compound; symmetry; functional; cell volume V (Z = 2) [Å³]
Lu3CuGeSe7; P63; r²SCAN+rVV10; 535.4